DFT-PBE predicts that FeCoB2 (space group Cc) has a conventional cell volume (Z = 8) of 250.7 Å³.
DFT-r2SCAN predicts that orthorhombic NiGe (space group #62) has a conventional cell volume (Z = 4) of 106.3 Å³.
DFT-r2SCAN predicts that Cs3Sn2Br7 (space group I4/mmm) has a cell volume V of 1005 Å³, a number of formula units Z of 2 and a volume per atom of 41.86 Å³.
DFT-PBE predicts that ZnSiPSb (space group #25) has a volume of the unit cell of 93.97 Å³ and a number of atoms in the cell of 4.
r2SCAN+rVV10 gives HfCoZn (space group #63) a unit cell volume (12 atoms) of 175.8 Å³.
DFT-PBEsol gives Ca2Tl3Al (space group Cm) a unit cell volume of 316.6 Å³ and a number of atoms in the cell of 12.
SevenNet-l3i5 (machine-learned potential) predicts that Ba2Au6Tl5In (space group #6) has a conventional cell volume (14 atoms) of 388.8 Å³.
DFT-PBEsol gives BaIrO4 (space group C2/c) a unit cell volume (24 atoms) of 388.0 Å³ and a volume per atom of 16.17 Å³.
DFT-HSE06 gives CrAsO4 (space group #109) a cell volume (24 atoms) of 227.8 Å³.
rigid-ion Morse (force field) predicts that Mg2GeO4 (space group Fddd) has a volume of the unit cell of 659.1 Å³, a number of atoms in the cell of 56 and a volume per atom of 11.77 Å³.
DFT-r2SCAN gives BaMg2CoH8 (space group Pmmm) a volume of the unit cell of 129.4 Å³, a number of formula units Z of 1 and a volume per atom of 10.78 Å³.
DFT-PBE gives In3GaSb4 (space group P-43m) a volume of the conventional unit cell of 278.8 Å³ and a number of formula units Z of 1.
r2SCAN+rVV10 predicts that TlDyI3Br (space group #7) has a unit-cell volume of 492.4 Å³ and a number of formula units Z of 2.
Stillinger-Weber (force field) predicts that Cd3SSeTe (space group #156) has a conventional cell volume (Z = 1) of 171.8 Å³ and a volume per atom of 28.63 Å³.
EAM (force field) predicts that W2Pt3Au3 (space group #99) has a cell volume (Z = 1) of 134.2 Å³ and a volume per atom of 16.77 Å³.
BEEF-vdW gives Ti4V4C3N (space group I4mm) a volume of the conventional unit cell (Z = 2) of 277.8 Å³.